At the r2SCAN meta-GGA level, Pd5GeAs (P4/mmm) shows an ω_p of 4.07 eV, a root mean square (RMS) electron velocity on the Fermi surface of 4.97 ×10⁵ m/s, a product of electrical resistivity ρ and carrier mean free path λ of 15.7 ×10⁻¹⁶ Ω m², a lowest plasma frequency ω_p of 3.94 eV, an ω_p,max of 4.32 eV and a resistivity × MFP along the best axis of 15.6 ×10⁻¹⁶ Ω m².
At the PBEsol+DMFT level, AuPd2 (Immm) (in the unit cell of AuAg2) shows a largest long-lived d-shell local moment in the paramagnetic state of 0.113 μ_B, a max. d-shell μ_inst of 0.676 μ_B and a m*/m_band of 1.199.
According to r2SCAN meta-GGA, Pd4Au3Ga (I4/mmm) has a density of states at the Fermi energy of 0.16 per eV per atom.
According to r2SCAN meta-GGA, MgCr3Pd12 (P4/mmm) has a partial DOS of Cr 3d states at E_F per eV and Cr atom of 1.58 and a partial DOS of Pd 4d states at E_F per eV and Pd atom of 1.10.
At the r2SCAN meta-GGA level, Ca2Pd4Sb3 (Cmce) shows an energy width ΔE of the hyperbolic window of 0.00 eV and an average interband contribution to Im(ε) in the 800–2500 nm range of 39.
According to r2SCAN+rVV10 with HSE06 band edges, P42/mnm MgF2(101)/P42/mnm SnO2(100), lattice match 3 has a valence-band offset (MgF2 minus SnO2) of -2.43 eV and a conduction-band offset (MgF2 minus SnO2) of 4.34 eV.
According to MACE-MPA-0+D3(BJ) (machine-learned potential), C4H9NO4Se (Pc) (at 1 GPa) has an average volume per atom of 10 A^3/atom.
According to r2SCAN meta-GGA, YNi4As2 (P42/mnm) has a linear thermal expansion coefficient α_a at 300 K of 12.1 ppm/°C, a thermal expansion coefficient along the b axis at 300 K of 12.1 ppm/°C and an axial thermal expansivity α_c at 300 K of 13.5 ppm/°C.